DFT results

Hg2AsCl2 in #12 by r2SCAN+rVV10 -> hole effective mass at 7° from the a axis 0.67 m_0, hole effective mass along the b axis 1.2 m_0, hole effective mass at 7° from the normal to the ab plane 4.8 m_0
TaNaSe2 in #194 by G0W0@r2SCAN (with r2SCAN's spin-orbit coupling added) -> calculated spin-orbit-corrected G0W0 minimum direct gap 1.61 eV, calculated G₀W₀+SOC gap difference E_g(direct) − E_g(fundamental) 0.58 eV
SnGa2ZnN4 in #6 by PET-MAD-S 1.6 (machine-learned potential) -> Voigt–Reuss–Hill shear modulus 86.27 GPa, Young's modulus (Voigt–Reuss–Hill average) 220.3 GPa, polycrystalline Poisson's ratio ν (Hill average) 0.277, v_L (polycrystal) 6.641 km s⁻¹, transverse acoustic velocity v_T in polycrystalline form 3.689 km s⁻¹, Debye temperature derived from elastic moduli 528.1 K
K2InPuO6 in Fm-3m by r2SCAN -> effective mass of electrons 19.00 m_0
BeCd5S5Te in #156 by HSE06 -> ΔH_f -0.66 eV per atom
Au2Ag3Ca3 in #189 by r2SCAN -> cell volume per atom 23.4 Å³/atom
DySe2 in #129 by r2SCAN + spin-orbit coupling (remark: The undoped crystal's own electrons and holes change the coefficient by 10 μV/K or more up to 10²⁰ per cm³ at 300 K, up to 10²¹ at 600 K and up to 10²¹ at 900 K, and the second set's often at heavier doping and lower temperature too. Those values hang on the overlap, and on giving electrons and holes the same relaxation time. r2SCAN can close a real gap) -> intrinsic electrical conductivity in the a direction divided by the relaxation time at room temperature 880 ×10¹⁸ per Ω m s, intrinsic electrical conductivity in the a direction divided by the relaxation time at 600 K 880 ×10¹⁸ per Ω m s, intrinsic electrical conductivity in the a direction divided by the relaxation time at 900 K 880 ×10¹⁸ per Ω m s, c-axis electrical conductivity per relaxation time σ/τ of the undoped material at room temperature 2.4 ×10¹⁸ per Ω m s, c-axis electrical conductivity per relaxation time σ/τ of the undoped material at 600 K 2.6 ×10¹⁸ per Ω m s, c-axis electrical conductivity per relaxation time σ/τ of the undoped material at 900 K 2.9 ×10¹⁸ per Ω m s
NiRuSrSi2 in #119 by MACE-MPA-0 (machine-learned potential) -> ΔH_f -0.61 eV per atom
SnZn2GeAs4 in #82, holes by r2SCAN + spin-orbit coupling (remark: The undoped crystal's own electrons and holes change the coefficient by 10 μV/K or more up to 10¹⁸ per cm³ at 600 K and up to 10¹⁹ at 900 K, and the second set's often at heavier doping and lower temperature too. Those values, of which some even have their sign reversed, hang on the gap, and on giving electrons and holes the same relaxation time. r2SCAN usually makes a gap too narrow. HSE06 gives these bands a gap of 0.82 eV) -> maximum power factor divided by relaxation time at room temperature with a Seebeck coefficient magnitude of at least 100 μV/K 6.4 ×10¹⁰ W/(m K² s), maximum power factor divided by relaxation time at 600 K with a Seebeck coefficient magnitude of at least 100 μV/K 30 ×10¹⁰ W/(m K² s)
orthorhombic NaBF4 by r2SCAN -> mean net atomic charge of Na from Bader analysis 0.92 e, mean net atomic charge of B from Bader analysis 2.52 e, mean net atomic charge of F from Bader analysis -0.86 e
Bi2ZnLa in #139 by r2SCAN+rVV10 (remark: elastically unstable) -> second-order elastic constant C11 63.4 GPa, second-order elastic constant C12 64.9 GPa, second-order elastic constant C13 43.8 GPa, second-order elastic constant C33 62.0 GPa, second-order elastic constant C44 34.5 GPa, second-order elastic constant C66 25.0 GPa
AlPt2Sc in #225 by r2SCAN -> average QTAIM atomic volume of Sc 9.3 Å³, average QTAIM atomic volume of Pt 23.9 Å³, average QTAIM atomic volume of Al 6.9 Å³
amorphous O0.6La0.4, iridium on the lanthanum site (Ir_{La}), averaged over sites by HSE06 (remark: this method missed its lab check; a learned potential made the glass; only 2 of 4 sites gave a value) -> E_t − E_V, vertical transition 0 → -1 3.65 eV, vertical trap depth below the conduction band edge for q = 0 → -1 1.22 eV
Pd5Co in #65 by HSE06 -> cell volume per atom 14.7 Å³/atom
SrNiP2O7 in P21/c by r2SCAN+U -> calculated E_g (direct) 3.85 eV
GeSSe in #24 by M06-2X -> calculated electronic band gap 5.51 eV
FeRuZrGe in #216 by optPBE-vdW -> v_L (polycrystal) 5.792 km s⁻¹, transverse acoustic velocity v_T in polycrystalline form 3.053 km s⁻¹, Debye temperature derived from elastic moduli 414.1 K
W3Gd2O12 in #15 by r2SCAN -> electron DOS effective mass 1.4 m_0, conduction-band effective DOS at room temperature 4.2e+19 cm^-3, spacing of the two lowest conduction bands in the spin channel of the CBM 0.06 eV, energy offset to the CBM of the other spin channel 0.10 eV, effective mass of a hole (m*_h) 6.2 m_0, hole DOS effective mass 7.3 m_0
AlAuV2 in #139 by r2SCAN -> maximum ρλ over the transport axes 19.3 ×10⁻¹⁶ Ω m²
Be26ULa in #209 by r2SCAN -> n(U 5f) per atom summed over filled states 2.8, DOS-weighted average of E − E_F over occupied U 5f states -0.49 eV
CsCm(SeO4)2 in #147 by r2SCAN -> average QTAIM atomic volume of Cs 37.8 Å³, ⟨V_Bader⟩(Cm) 18.0 Å³, average QTAIM atomic volume of Se 8.6 Å³, average QTAIM atomic volume of O 18.8 Å³
perovskite MnTlF3, uniaxial [001] strain of +2% by TASK (remark: doubtful) -> hole effective mass (harmonic mean over directions) 4.545 m_0
RuCoSc2 in #225 by r2SCAN -> shear modulus 60.4 GPa, Young's modulus E 154 GPa, ν 0.28, crystal density 6.49 g cm⁻³, inverse volume compressibility 115 GPa, universal elastic anisotropy (A_U) 0.16
BaY2PdSe4 in Cmcm by r2SCAN+rVV10 -> DOS-weighted average of E − E_VBM over occupied Se 4p states -3.43 eV